First-principles data

cesium nickel palladium sulfide (Cs2Ni2PdS4) in Fmmm / r2SCAN+rVV10 / hull distance: 4 meV per atom / E_coh: 4.03 eV per atom / density ρ: 4.71 g/cm³
Hf4Ga2CN in P-3m1 / optB88-vdW (remark: doubtful: it includes the strain energy of another functional's geometry) / formation energy from the elements: -1.12 eV per atom
SSe2Te2Zn5 in I-4m2, (100) face, d_slab = 6.1 Å / r2SCAN meta-GGA / valence band maximum below the vacuum level: 5.39 eV
lead cadmium ruthenium oxide (Pb2CdRuO6) in P21/c / r2SCAN meta-GGA / formation energy from the elements: -1.17 eV per atom